{"compound": "orthorhombic C₄NbTa₃", "space_group": "Fmmm", "method": "SevenNet-l3i5 (machine-learned potential)", "unit-cell volume [Å³]": 361.5, "number of atoms in the cell": 32}
{"compound": "hexagonal AsS₆Ta₃", "space_group": "P6₃", "method": "r²SCAN", "unit cell volume [Å³]": 389.2, "number of atoms in the cell": 20}
{"compound": "tetragonal HgLiNaSe₄Si", "space_group": "I4̄", "method": "r2SCAN+D3(BJ)-ATM", "cell volume [Å³]": 410.4, "number of formula units Z": 2}
{"compound": "Zn3Pb5O8", "space_group": "Imm2", "method": "vdW-DF-C09", "remark": "doubtful: it relaxed to a cell whose proportions differ from the given one's by over 8%", "volume of the unit cell (32 atoms) [Å³]": 565.7, "volume per atom [Å³]": 17.68}
{"compound": "tetragonal Si₂W₃", "space_group": "P4/mbm", "method": "HISS+SOC", "cell volume (Z = 2) [Å³]": 140.3}
{"compound": "trigonal Ge₃Li₃Mg₂Pd₃", "space_group": "P3m1", "method": "r²SCAN", "unit cell volume [Å³]": 169.8, "number of formula units Z": 1}
{"compound": "trigonal CdMg₂S₄Zn", "space_group": "P3m1", "method": "GGA-PBEsol", "conventional cell volume [Å³]": 177.9, "number of formula units Z": 1}
{"compound": "hexagonal CsCuSe", "space_group": "P6₃/mmc", "method": "r²SCAN", "unit cell volume [Å³]": 170.8, "number of atoms in the cell": 6}
{"compound": "orthorhombic CrO₆W", "space_group": "Amm2", "method": "WC", "remark": "doubtful", "conventional cell volume [Å³]": 214.5, "number of formula units Z": 2}
{"compound": "orthorhombic Ga₃Y₂", "space_group": "Cmcm", "method": "HISS", "cell volume V (20 atoms) [Å³]": 442.7}
{"compound": "AgC2S2O6F6", "space_group": "P-1", "method": "r2SCAN+rVV10", "volume of the unit cell [Å³]": 223.6, "number of atoms in the cell": 17}
{"compound": "Sn6MgZnO8", "space_group": "P1", "method": "GGA-PBEsol", "unit cell volume (16 atoms) [Å³]": 273.4, "volume per atom [Å³]": 17.09}
{"compound": "cubic AlCuTiZn", "space_group": "F4̄3m", "method": "GGA-PBEsol", "volume of the unit cell (16 atoms) [Å³]": 221.9}
{"compound": "monoclinic Br₂I₄Rb₂Tc", "space_group": "C2/m", "method": "CHGNet 0.3.0 (machine-learned potential)", "volume of the unit cell [Å³]": 743.2, "number of formula units Z": 2}
{"compound": "LiMoO3", "space_group": "P21/c", "method": "r²SCAN", "unit cell volume (20 atoms) [Å³]": 210.4, "volume per atom [Å³]": 10.52}
{"compound": "rhombohedral CdHg₃SSe₃", "space_group": "R3m", "method": "SevenNet-l3i5 (machine-learned potential)", "unit cell volume (hexagonal axes) [Å³]": 568.6, "number of atoms in the cell": 24}